Simulation summary

At the PBEsol level, the (11-20) surface of CdInAlO4 in R3m (6.6 Å film) shows a surface energy γ of 0.92 J/m^2. According to r2SCAN, IrTiSi in No. 62 has a density of 10.27 g/cm^3, a decomposition energy ΔE_d (compound minus competing phases) of -134 meV per atom, a cohesive energy per atom of 6.56 eV atom⁻¹ and a D(E_F) of 0.75 per eV per atom. According to r2SCAN, RuLu in No. 221 has a mean density of states in a window of roughly ±0.2 eV centred on E_F of 0.937 states/eV per atom and a ⟨v_F⟩ of 5.314 10⁵ m/s. According to r2SCAN, Nb2Na2TeS3 in No. 156 (temperature: 300) has a four-phonon scattering rate of heat-carrying phonons normalized to their total rate at 300 K (Boltzmann equation, r2SCAN functional) of 6 % and a r2SCAN BTE mean free path Λ_50 at 50% thermal conductivity accumulation at 300 K of 31.4 nm. According to PET-MAD-S 1.6 (machine-learned potential), fluorite-type LaH2 in Fm-3m (+1% biaxial strain in the (001) plane) has a lowest zone-center optical phonon frequency (negative if imaginary) of 775.7 cm^-1. According to PBE, AuTi in No. 129 (in the TiCu lattice) has a mean density of states in a window of roughly ±0.2 eV centred on E_F of 0.439 states/eV per atom and a ⟨v_F⟩ of 4.942 10⁵ m/s. At the PBEsol+DMFT at 600 K with U = 7.3 eV, paramagnetic level, V2Cs3Br9 in No. 194 (u: 7.3, double counting: following, kelvin: 600) shows an energy gap from paramagnetic DMFT of 0.5 eV, a maximum persistent local moment μ_loc (one Cartesian component, paramagnetic DMFT) of 2.1 μ_B and a largest DMFT instantaneous on-site magnetic moment (z component) of 2.31 μ_B. According to r2SCAN, BaMnSbAs in P4/nmm has a maximum atomic magnetic moment μ_max of 4.06 μ_B, a magnetization of 0.00 T, a magnitude of the spin polarization at the Fermi level of 0.0 % and a FM stabilisation energy against the most favourable competing order of -352 meV per magnetic atom. At the r2SCAN level, Tc2FeB2 in P4/mbm shows a net magnetic moment μ of 0.00 μ_B/atom. According to SevenNet-0 (machine-learned potential), NbLuO4 in No. 65 has an atomic volume of 13.1 A^3/atom. At the PBEsol level, GaAlBa in No. 187 shows an atomic volume of 28.8 A^3/atom. According to r2SCAN, beta-SrBr2 in Fm-3m has a theoretical band gap of 4.85 eV.